| Compound | Space group | Method | Result | expt. |
|---|---|---|---|---|
| Au4 Mg5 Pd1 | No. 123 | r2SCAN | energy above hull 1 meV/atom; cohesive energy 3.27 eV/atom; states at Fermi level 0.27 per eV per atom; unenhanced Sommerfeld coefficient 6.4 mJ/(mol K²); density 9.85 g/cm³; formation energy with spin-orbit coupling -0.640 eV/atom | - |
| La2 Ni1 Zn7 | No. 115 | r2SCAN | energy above hull 50 meV/atom; cohesive energy 2.61 eV/atom; states at Fermi level 0.67 per eV per atom; unenhanced Sommerfeld coefficient 15.7 mJ/(mol K²); density 7.02 g/cm³ | - |
| Au4 Ca3 Sc1 | No. 123 | r2SCAN | energy above hull 34 meV/atom; cohesive energy 3.82 eV/atom; states at Fermi level 0.68 per eV per atom; unenhanced Sommerfeld coefficient 12.72 mJ/(mol K²); density 8.86 g/cm³; formation energy with spin-orbit coupling -0.839 eV/atom | - |
| Mn3 Ni1 P4 | No. 6 | r2SCAN | energy above hull 20 meV/atom; cohesive energy 4.02 eV/atom; states at Fermi level 0.41 per eV per atom; unenhanced Sommerfeld coefficient 7.68 mJ/(mol K²); density 5.92 g/cm³ | - |
| Ag2 Hg1 S1 Se3 Si1 | No. 8 | r2SCAN+rVV10 | isochoric heat capacity (50 K) 86.4 J/(mol K); isochoric heat capacity (100 K) 135.2 J/(mol K); isochoric heat capacity (200 K) 172.8 J/(mol K); isochoric heat capacity (298 K) 185.6 J/(mol K); isochoric heat capacity (600 K) 196.0 J/(mol K); isochoric heat capacity (1000 K) 198.4 J/(mol K) | - |
| HgCd3O4 | Pmn21 | r2SCAN | vibrational entropy (50 K) 48.8 J/(mol K); vibrational entropy (100 K) 104.0 J/(mol K); vibrational entropy (200 K) 189.6 J/(mol K); vibrational entropy (298 K) 254.4 J/(mol K); vibrational entropy (600 K) 383.2 J/(mol K); vibrational entropy (1000 K) 482.4 J/(mol K) | - |
| ordered Na0.25Li2.75P | No. 156 | r2SCAN+rVV10, quasi-harmonic to first order, at constant pressure, with the electrons' part, if any | heat capacity at constant pressure at 300 K by r2SCAN 86.4 J/(mol K) | - |
| YHfCo4 | F-43m | r2SCAN | energy above hull 98 meV/atom; cohesive energy 5.03 eV/atom; states at Fermi level 0.81 per eV per atom; unenhanced Sommerfeld coefficient 11.40 mJ/(mol K²); density 9.65 g/cm³; formation energy with spin-orbit coupling -0.131 eV/atom | - |
| TaCr | Pm-3m | PBEsol+DMFT | electronic heat capacity coefficient γ 6.396 mJ/(mol K²) | - |
| fcc holmium (Ho) | - | r2SCAN | states at Fermi level 1.36 per eV per atom; unenhanced Sommerfeld coefficient 3.20 mJ/(mol K²); density 8.86 g/cm³ | Ho (P63/mmc): Sommerfeld coefficient = 2.1 mJ/(mol K²); Ho (hcp, P63/mmc): density = 8.795 g/cm³ |
| Ge4 La3 Mg4 | No. 71 | r2SCAN | energy above hull 34 meV/atom; cohesive energy 3.78 eV/atom; states at Fermi level 0.29 per eV per atom; unenhanced Sommerfeld coefficient 7.5 mJ/(mol K²); density 5.07 g/cm³ | - |
| Ag4 Ca3 Si3 | No. 38 | PET-MAD, harmonic, at constant volume, on a structure that the potential relaxed and DFT didn't | harmonic heat capacity at 298 K by a learned potential 235 J/(mol K) | - |
| Au3 Pt2 Sr8 | No. 65 | r2SCAN | energy above hull 53 meV/atom; cohesive energy 3.44 eV/atom; states at Fermi level 0.61 per eV per atom; unenhanced Sommerfeld coefficient 18.6 mJ/(mol K²); density 6.64 g/cm³; formation energy with spin-orbit coupling -0.658 eV/atom | - |
| Co2 Hf3 Ir1 | No. 65 | r2SCAN | energy above hull 0.0 meV/atom; cohesive energy 6.58 eV/atom; states at Fermi level 0.47 per eV per atom; unenhanced Sommerfeld coefficient 6.66 mJ/(mol K²); density 14.17 g/cm³; formation energy with spin-orbit coupling -0.646 eV/atom | - |
| Ag1 Rh2 Y2 | No. 127 | r2SCAN | energy above hull 42 meV/atom; cohesive energy 5.06 eV/atom; states at Fermi level 0.52 per eV per atom; unenhanced Sommerfeld coefficient 6.15 mJ/(mol K²); density 8.04 g/cm³ | - |
| Ag2 Cu1 Np1 O6 | No. 12 | r2SCAN | energy above hull 66 meV/atom; cohesive energy 4.47 eV/atom; states at Fermi level 0.21 per eV per atom; unenhanced Sommerfeld coefficient 4.9 mJ/(mol K²); density 7.73 g/cm³; formation energy with spin-orbit coupling -1.399 eV/atom | - |